DFT results

With r2SCAN, we obtain for orthorhombic RaPb(SO₄)₂ (space group Pmc2₁) a mean electron mass of 1.00 electron masses.

Calculations on monoclinic Mg₂HfO₄ (space group C2/m) with r2SCAN yield a lowest optical phonon at the zone centre (negative if imaginary) of 145.7 cm⁻¹, a mean lattice thermal conductivity at 300 K of 14.20 W/(m K) and a mean lattice thermal conductivity at 300 K with a single isotope of each element of 14.31 W/(m K).